Calculated properties

According to r2SCAN, orthorhombic V5Ir [No. 65] has a convex hull distance ΔE_hull of 40 meV atom⁻¹, an E_coh per atom of 5.43 eV atom⁻¹, a DOS at EF of 0.68 per eV per atom, an unenhanced Sommerfeld coefficient γ of 9.66 mJ/(mol K²), a ρ_calc of 9.34 g/cm3 and a heat of formation with spin-orbit effects included of -0.358 eV atom⁻¹. According to r2SCAN, orthorhombic Sr3Ni6Si2P4 [No. 71] has a convex hull distance ΔE_hull of 63 meV atom⁻¹, an E_coh per atom of 4.54 eV atom⁻¹, a DOS at EF of 0.56 per eV per atom, an unenhanced Sommerfeld coefficient γ of 19.7 mJ/(mol K²) and a ρ_calc of 5.30 g/cm3. At the r2SCAN level, ScZr2InC [P4/mmm] shows a convex hull distance ΔE_hull of 20 meV atom⁻¹, an E_coh per atom of 5.79 eV atom⁻¹, a DOS at EF of 0.46 per eV per atom, an unenhanced Sommerfeld coefficient γ of 5.40 mJ/(mol K²) and a ρ_calc of 6.22 g/cm3. According to r2SCAN, monoclinic Mg4Cu2Zn3 [No. 12] has a convex hull distance ΔE_hull of 92 meV atom⁻¹, an E_coh per atom of 2.20 eV atom⁻¹, a DOS at EF of 0.26 per eV per atom, an unenhanced Sommerfeld coefficient γ of 5.58 mJ/(mol K²) and a ρ_calc of 4.63 g/cm3.